Computed values

Within PBEsol, PtNiGe2 (space group Pmn2_1, no. 31) is found to have a volume of the conventional unit cell (8 atoms) of 117.7 Å³ and a volume per atom of 14.72 Å³.
Within PBEsol, Mg3ScGaO6 (space group R3m, no. 160) is found to have a volume of the conventional unit cell (hexagonal axes) of 379.4 Å³, a number of atoms in the cell of 33 and a volume per atom of 11.50 Å³.
Cu2CrSiSe4 (space group I-42m, no. 121) was studied in PBEsol, where its volume of the conventional unit cell equals 335.0 Å³ and its number of formula units Z equals 2.
Within SevenNet-0 (machine-learned potential), RhCoCuNi (space group C2) is found to have a volume of the conventional unit cell of 387.1 Å³, a number of formula units Z of 8 and a volume per atom of 12.10 Å³.
Within PET-OMat-S (machine-learned potential), Ta2Nb3Ti2 (space group R-3m, no. 166) is found to have a volume of the conventional unit cell (hexagonal axes) of 376.0 Å³ and a number of formula units Z of 3.
Within HSE06+D3(BJ), C3H5N3O8 (space group Cmc2_1, no. 36) is found to have a volume of the conventional unit cell (Z = 4) of 788.9 Å³.
Within PBE+U, Li2Eu2Fe15 (space group R-3m) is found to have a volume of the conventional unit cell (hexagonal axes) of 795.1 Å³ and a number of atoms in the cell of 57.
Within r2SCAN, Hf(CN2)2 (space group Pbcn, no. 60) is found to have a volume of the conventional unit cell (28 atoms) of 452.5 Å³ and a volume per atom of 16.16 Å³.
Ba2IrTaO6 (space group Fm-3m) was studied in HSE06, where its volume of the conventional unit cell equals 530.0 Å³ and its number of atoms in the cell equals 40.
LaMg2MnGaP4 (space group P3m1, no. 156) was studied in r2SCAN+rVV10, where its volume of the conventional unit cell equals 1508 Å³ and its number of formula units Z equals 8.
Ba3B16O8 (space group C2) was studied in r2SCAN, where its volume of the conventional unit cell (54 atoms) equals 547.0 Å³.
Within HISS, NbMo2C2N (space group Amm2) is found to have a volume of the conventional unit cell (Z = 2) of 122.7 Å³.
Within LDA, SiGa (space group P6_3/mmc, no. 194) is found to have a volume of the conventional unit cell of 68.87 Å³, a number of formula units Z of 2 and a volume per atom of 17.22 Å³.
La2Ni3Pd4 (space group Fmmm, no. 69) was studied in PBEsol, where its volume of the conventional unit cell equals 594.7 Å³ and its number of atoms in the cell equals 36.
Within PBEsol, Pr4Mn8GeSi3C4 (space group Pm, no. 6) is found to have a volume of the conventional unit cell of 282.4 Å³ and a number of formula units Z of 1.
Within PBE, Hf2CN (space group Cm, no. 8) is found to have a volume of the conventional unit cell (24 atoms) of 290.9 Å³.
Within r2SCAN+rVV10, TaPtS2Te2 (space group P2/m, no. 10) is found to have a volume of the conventional unit cell of 146.2 Å³ and a number of atoms in the cell of 6.
pyrochlore Lu2Hf2O7 (space group Fd-3m, no. 227) was studied in r2SCAN+rVV10, where its volume of the conventional unit cell equals 1103 Å³ and its number of atoms in the cell equals 88.
Within r2SCAN+U, LiCrVF6 (space group P-31c) is found to have a volume of the conventional unit cell of 191.2 Å³, a number of formula units Z of 2 and a volume per atom of 10.62 Å³.
LaYIr2Al (space group C2) was studied in HSE06, where its volume of the conventional unit cell (10 atoms) equals 211.5 Å³.
Within PBE, IrRhCo8 (space group P3m1, no. 156) is found to have a volume of the conventional unit cell (Z = 1) of 118.0 Å³ and a volume per atom of 11.80 Å³.
Within r2SCAN, Cd2SSe (space group P6_3mc, no. 186) is found to have a volume of the conventional unit cell of 217.2 Å³ and a number of formula units Z of 2.
NaSrHfBiO6 (space group F-43m, no. 216) was studied in MACE-MPA-0 (machine-learned potential), where its volume of the conventional unit cell (Z = 4) equals 574.5 Å³.
Nb2Mn3Pt (space group P6_3/mmc, no. 194) was studied in HSE06, where its volume of the conventional unit cell equals 164.4 Å³, its number of atoms in the cell equals 12 and its volume per atom equals 13.70 Å³.